DFT results

When LiGaSi [F-43m] (on the lattice of LiAlSi) is calculated with HSE, the calculated energy band gap is 0.6 eV.
When galena (PbS) is calculated with PBE+SOC, the calculated energy band gap is 0.2 eV. In the lab, it shows a band gap of 0.4 eV (galena).
We ran r2SCAN+rVV10 on Li2V5F12 [C2/m] and found that its calculated energy band gap is 2.2 eV.
When Cr2YLaO6 [No. 146] (at 2.5 GPa) is calculated with PBE0, the calculated energy band gap is 5.2 eV.
When Ga2CS [No. 160] (-2% uniaxial strain along [0001]) is calculated with PBE+D3(BJ)+SOC, the calculated energy band gap is 1.0 eV.
When Mn4AsCl5 [No. 12] is calculated with r2SCAN+U+rVV10, the calculated energy band gap is 2.1 eV.
We ran r2SCAN+rVV10 on ReAlO2F4 [No. 123] and found that its calculated energy band gap is 0.0 eV.
When AlPrCaO4 [No. 107] is calculated with HSE (remark: 4f levels left out), the calculated energy band gap is 4.5 eV.
We ran r2SCAN+rVV10 on GeNBr [No. 4] and found that its calculated energy band gap is 2.8 eV.
When ordered In0.5Al0.5P0.5As0.5 [No. 156] (+0.75% biaxial strain in the (0001) plane) is calculated with HSE06@PBE, the calculated energy band gap is 1.9 eV.
We ran r²SCAN on PdGeSe [No. 198] and found that its calculated energy band gap is 0.1 eV.
When Sn4O(PO4)2 [I41/a] is calculated with r2SCAN+rVV10, the calculated energy band gap is 3.0 eV.